Computed values

URh2Si2 [I4/mmm], +1.2% equibiaxial strain in (110) | PBEsol+SOC | total magnetic moment per atom 0.00 μB per atom
Ni12CuGe3 [P4/mmm] | r²SCAN | total magnetic moment per atom 0.20 μB per atom
Mg2Sc2MoWO8 [C2/m] | HISS (remark: not the ground state; doubtful: a reported test of magnetic order or of stability may not show what is said of it) | total magnetic moment per atom 0.00 μB per atom
LiPF6·3H2O [P63mc] | r2SCAN+rVV10 | total magnetic moment per atom 0.00 μB per atom
Ti5Fe16Al4Si3 [Immm] | r²SCAN (remark: the magnetic order is undecided) | total magnetic moment per atom 0.00 μB per atom
H4MnAs3NS6 [R3], +0.75% biaxial strain in the (0001) plane | r²SCAN | total magnetic moment per atom 0.33 μB per atom
FeAs2O4 [P42/mbc] | r2SCAN+U | total magnetic moment per atom 0.00 μB per atom
Ni8Sn [I4/mmm] | r²SCAN | total magnetic moment per atom 0.47 μB per atom
Ho2S [Pnma] | r²SCAN (remark: 4f moments left out) | total magnetic moment per atom 0.00 μB per atom
ZnMnSe2 [R3m] | r²SCAN | total magnetic moment per atom 0.00 μB per atom
antiperovskite Ca3BiN [Pm-3m] | r²SCAN | total magnetic moment per atom 0.00 μB per atom
CoCuSn4(1 0 1) slab [P4/mmm], 3.6 Å thin film | HSE12s | total magnetic moment per atom 0.35 μB per atom
Ti2AuGa [P42/mmc] | r²SCAN | total magnetic moment per atom 0.00 μB per atom
LaY2Pt [Cmcm] | r²SCAN | total magnetic moment per atom 0.26 μB per atom
Zn16SnP12 [C2/c] | r²SCAN | total magnetic moment per atom 0.00 μB per atom
Hf2CBr2 [P-3m1] | r2SCAN+D4 | total magnetic moment per atom 0.00 μB per atom